## AuIn₅Se₈ (space group P-42m)
r²SCAN+rVV10 shifted to the HSE06 gap results
zero-frequency electronic refractive index: 2.82
ε∞: 7.94
refractive index at 589 nm: 3.00
long-wavelength refractive-index anisotropy: 0.048
birefringence at 589 nm: 0.140
direct absorption onset at α = 1 μm⁻¹: 1.02 eV

## YHfPd₄Al₂ (space group P-6m2)
DFT-r2SCAN results
C_abs/V of a small sphere in water (400–700 nm): 21 μm²/μm³
C_abs/V of a small sphere in water (700–1350 nm): 6.0 μm²/μm³

## Mo₂MnSnN (space group P4/mmm)
DFT-r2SCAN results
magnitude of the spin contribution to the molybdenum magnetic moment in the presence of SOC: 0.37 μB
magnitude of the spin contribution to the manganese magnetic moment in the presence of SOC: 2.85 μB
total spin moment (SOC included): 1.85 μB per formula unit

## TiPd₃ (space group P6₃/mmc)
DFT-r2SCAN results
nearest-neighbour bond length d(Ti–Pd): 2.74 Å